DFT results

r2SCAN+rVV10 predicts that trigonal Mg2Al2Se5 (P-3m1, #164) (absolute temperature 600 K) has a median free path (heat carriers) of 13 nm, a median speed (heat carriers) of 2.3 km/s and a median lifetime (heat carriers) of 5.6 ps.